Simulation summary

## Al3Rh4Ni (101) surface in P4/mmm, top layer 2 Rh, then 2 Al
r²SCAN results
vacuum work function: 4.5 eV